Simulation summary

r2SCAN+rVV10 gives triclinic UC10O2N2H10Cl4 [P-1] an E(VB) − E(VB−1) of 0.13 eV.